r²SCAN+U predicts that NiBa2F6 in #139 has an energy of formation of -3.6 eV per atom.
PBE+D3(BJ) predicts that a two-dimensional structure of rhombohedral indium(II) selenide (1L) has a cleavage energy of 0.3 J/m².
r2SCAN predicts that Al4La3BaGe2 in #38 has a density of 4.91 g/cm³, a cohesive energy of 4.24 eV/atom and a states at Fermi level of 0.325 per eV per atom.
r²SCAN+U predicts that CrMn3Li2O8 in #12 has a density of 4.27 g/cm³ and an energy above competing phases of -2 meV/atom.
r2SCAN predicts that RhBO3 in #182 has a theoretical band gap of 1.4 eV.
PBE gives In2BaAs2 in #166 a theoretical band gap of 0.0 eV.
PBE+D3(BJ) gives MgHg2S2Se in #119 a hole mass (harmonic mean over directions) of 0.158 m_e.
PET-OMAD-S (machine-learned potential) gives alpha-cristobalite silicon(IV) oxide a lowest optical phonon at the zone centre (negative if imaginary) of 38.63 cm⁻¹.
r2SCAN gives CrNbB4 in #191 (non-spin-polarized) a density of 6.27 g/cm³, a cohesive energy of 6.26 eV/atom and a states at Fermi level of 0.535 per eV per atom.
linear response in PBEsol predicts that Cr3Si in Pm-3n has an electron-phonon coupling λ of 0.34.
r²SCAN+rVV10 predicts that the (221) surface of ScPd3H in Pm-3m has a surface energy of 1.7 J/m².
r2SCAN predicts that rock-salt ScP in Fm-3m has a ratio of the density of states at the Fermi level to its mean on the emptier side of 0.45 and a mean density of states on the emptier side of 0.23 per eV per atom.
HSE06 gives marcasite ferrous disulfide in #58 a theoretical band gap of 2.2 eV.
r²SCAN+rVV10 gives Mn3SeS2 in Imm2 a density of 3.86 g/cm³, an energy above competing phases of 12 meV/atom and a cohesive energy of 4.24 eV/atom.
r²SCAN+rVV10 gives HfNaS2 in #166 a volume of 19 Å³ per atom.
PBEsol predicts that Tl2AuAs in #194 has a net moment of 0.0 μB per atom.